Computed values

Calculations on Ge<sub>2</sub>O<sub>5</sub>Sr (#64) with r2SCAN yield a volume of the conventional unit cell of 731.5 Å³ and a number of atoms in the cell of 64.
Calculations on Ti2CB (P-3m1) with SevenNet-0 (machine-learned potential) yield a volume of the unit cell of 130.4 Å³ and a number of formula units Z of 3.
Calculations on Bi<sub>3</sub>In<sub>3</sub>Sr (#11) with r2SCAN+rVV10 yield a unit cell volume of 437.5 Å³ and a number of formula units Z of 2.
With LDA, we obtain for MgYRhCu (F-43m) a unit cell volume of 270.5 Å³, a number of atoms in the cell of 16 and a volume per atom of 16.90 Å³.